fergusonite LaNbO4 in C2/c, no. 15, Cl substituting for O (Cl(O)), site 8f at 0.24 0.47 0.18 by HSE06 (remark: further charges may be stable) -> transition level above valence band (+1/0) 3.98 eV, transition level below conduction band (+1/0) 1.38 eV
CaMg3SiN4 in I41/a, no. 88, Li substituting for Mg (Li(Mg)), site 16f at 0.02 0.09 0.06 by HSE06 (remark: further charges may be stable) -> transition level above valence band (0/-1) 0.58 eV, transition level below conduction band (0/-1) 3.12 eV
amorphous Y2O3, interstitial Cl, mean over sites by r2SCAN (remark: the same calculation in HSE06 failed its lab check; a learned potential made the glass) -> transition level above valence band (0/-1) 0.42 eV, transition level above valence band (+1/-1) 0.57 eV
CsLiHgTe2 in I-4m2, no. 119, missing Li atom (v(Li)) by DD-RSH-CAM (remark: further charges may be stable) -> transition level above valence band (0/-1) 0.16 eV, transition level below conduction band (0/-1) 1.79 eV
PbB4O7 in Pmn21, no. 31, missing O atom (v(O)), site 2a at 0 0.76 0.39 by r²SCAN with HSE06 band edges (remark: further charges may be stable) -> transition level above valence band (+2/0) 3.59 eV, transition level below conduction band (+2/0) 2.03 eV
BaMgBiF in P4/nmm, Bi vacancy by HSE06 -> transition level above valence band (+2/+1) 0.06 eV, transition level below conduction band (+2/+1) 1.44 eV, transition level above valence band (+1/0) 1.18 eV, transition level below conduction band (+1/0) 0.32 eV
Ti3O3N2 in Cm, no. 8, O-on-N antisite (O(N)), site 2a at 0.82 0 0.06 by DD-RSH-CAM (remark: further charges may be stable) -> transition level above valence band (+1/0) 2.75 eV
a-La0.1818Si0.1818O0.6364, C substituting for O (C(O)), mean over sites by HSE06 (remark: this method failed its lab check; a learned potential made the glass) -> transition level above valence band (+2/+1) 2.52 eV, transition level below conduction band (+2/+1) 3.31 eV, transition level above valence band (+1/0) 3.11 eV, transition level below conduction band (+1/0) 2.72 eV, transition level above valence band (0/-1) 3.38 eV, transition level below conduction band (0/-1) 2.46 eV
Sr4As2O in I4/mmm, S on As's site by HSE06 -> transition level above valence band (+1/0) 1.83 eV, transition level below conduction band (+1/0) 0.00 eV
chalcopyrite BeSnAs2, Sn-on-Be antisite (Sn(Be)) by DD-RSH-CAM (remark: further charges may be stable) -> transition level above valence band (+2/+1) 1.23 eV, transition level below conduction band (+2/+1) 0.10 eV, transition level above valence band (+1/0) 1.31 eV, transition level below conduction band (+1/0) 0.03 eV
Ga4As3P in P-43m, P vacancy by DD-RSH-CAM (remark: further charges may be stable) -> transition level above valence band (+3/+1) 0.16 eV, transition level below conduction band (+3/+1) 1.66 eV, transition level above valence band (+1/-1) 0.83 eV, transition level below conduction band (+1/-1) 0.98 eV, transition level above valence band (-1/-3) 1.65 eV, transition level below conduction band (-1/-3) 0.17 eV
CdBeSe2 in Pna21, no. 33, Se-on-Cd antisite (Se(Cd)) by HSE06 (remark: further charges may be stable) -> transition level above valence band (+2/+1) 0.08 eV, transition level below conduction band (+2/+1) 2.73 eV, transition level above valence band (+1/0) 0.56 eV, transition level below conduction band (+1/0) 2.25 eV, transition level above valence band (0/-2) 1.81 eV, transition level below conduction band (0/-2) 1.00 eV
amorphous HfO2, Te on Hf's site, mean over sites by HSE06 (remark: this method failed its lab check; a learned potential made the glass) -> transition level above valence band (+2/0) 2.20 eV, transition level below conduction band (+2/0) 3.42 eV
Ca3SbBO3 in P63/mmc, no. 194, H interstitial defect (H(i)) by r²SCAN with HSE06 band edges -> transition level above valence band (+1/0) 1.07 eV, transition level below conduction band (+1/0) 1.82 eV, transition level above valence band (0/-1) 1.23 eV, transition level below conduction band (0/-1) 1.66 eV
zinc-blende GaN, Sn substituting for Ga (Sn(Ga)) by DD-RSH-CAM (remark: further charges may be stable) -> transition level above valence band (+1/0) 3.40 eV, transition level below conduction band (+1/0) 0.03 eV
Bi25VO40 in C2, no. 5, missing O atom (Va(O)), site 4c at 0.14 0.89 0.99 by HSE06 (remark: further charges may be stable) -> transition level above valence band (+2/0) 2.66 eV, transition level below conduction band (+2/0) 0.30 eV